Calculated properties

Within r2SCAN meta-GGA, orthorhombic La₂CoRhSi₄ (space group Amm2, #38) is found to have a mean Bader charge (La) of 1.48 e, a mean Bader charge (Co) of -0.29 e, a mean Bader charge (Rh) of -1.21 e and a mean Bader charge (Si) of -0.36 e.
Pd7AuAs2 (space group I4/mmm) was studied in Eliashberg theory (on r2SCAN's linear response, with PBEsol's spin-orbit correction), where its Sommerfeld coefficient γ in r2SCAN, with any correction for spin-orbit coupling equals 18.10 mJ/(mol K²), its superconducting temperature by anisotropic Eliashberg theory in r2SCAN, with any correction for spin-orbit coupling equals 0.4 K, its electron-phonon coupling λ in r2SCAN, with any correction for spin-orbit coupling equals 0.41, its superconducting temperature by isotropic Eliashberg theory in r2SCAN, with any correction for spin-orbit coupling equals 0.2 K, its London penetration depth without defects in r2SCAN, with any correction for spin-orbit coupling equals 52 nm and its coherence length without defects in r2SCAN, with any correction for spin-orbit coupling equals 2399 nm.
Within r2SCAN meta-GGA, tetragonal LaNbGe (space group P4/nmm, #129) is found to have an elastic constant (C11) of 125 GPa, an elastic constant (C12) of 88.1 GPa, an elastic constant (C13) of 37.7 GPa, an elastic constant (C33) of 103 GPa, an elastic constant (C44) of 46.2 GPa and an elastic constant (C66) of 58.6 GPa.
Within r2SCAN meta-GGA, monoclinic Ag₂Al₂SnS₆ (space group C2/m, #12) is found to have a nearest neighbours (Ag–S) of 2.36 Å, a nearest neighbours (Al–S) of 2.39 Å and a nearest neighbours (Sn–S) of 2.53 Å.
monoclinic Cs₂CaCd₂S₄ (space group C2/m, #12) (on the lattice of Cs2CaCd2Se4) was studied in GW (G0W0 from r2SCAN), where its computed smallest direct gap equals 3.351 eV.
Within r2SCAN+rVV10 shifted to the HSE06 gap, monoclinic C₁₄H₁₂BBrN₂O₂ (space group C2/m, #12) is found to have a refractive index at long wavelengths of 1.82, an electronic permittivity of 3.30, a refractive index at 589 nm of 1.88, a birefringence at long wavelengths of 0.455, a birefringence at 589 nm of 0.520 and a Abbe number of 19.
Within r2SCAN, against HSE06's band edges, a Zn_Ga center in trigonal In₂Ga₄O₉ (space group P3̄c1, #165) is found to have a defect's deepest level, from the nearer band edge of 1.09 eV and a dopant acceptor level above the valence-band top of 1.09 eV.
tetragonal Ca₂ZnBiN (space group P4/mmm, #123) (at 300 K) was studied in r2SCAN meta-GGA, where its frequency below which heat is carried in 100 nm grains (50%) equals 67 cm-1 and its frequency below which heat is carried in 100 nm grains (90%) equals 209 cm-1.
Within r2SCAN meta-GGA, monoclinic Ag₈Zn₃In₂ (space group P2/m, #10) is found to have an absorption of a small sphere in water (400 to 700 nm) of 12 μm²/μm³ and an absorption of a small sphere in water (700 to 1350 nm) of 2.0 μm²/μm³.
Within r2SCAN+rVV10, monoclinic Cs₃PaU₂As₆ (space group C2/m, #12) is found to have an electron effective mass of 17.00 electron masses.
amorphous La57Ti43 oxide was studied in r2SCAN+rVV10 (remark: a learned potential made the glass), where its Cahill-Pohl minimum thermal conductivity at 300 K equals 0.87 W/(m K), its Cahill-Pohl minimum thermal conductivity at high temperature equals 0.96 W/(m K), its longitudinal speed of sound equals 5.05 km/s and its transverse speed of sound equals 2.57 km/s.
tetragonal Cd₃Hg₂S₃Te₂ (space group I4̄m2, #119) was studied in HSE06 hybrid DFT, where its volume equals 29.3 Å³ per atom.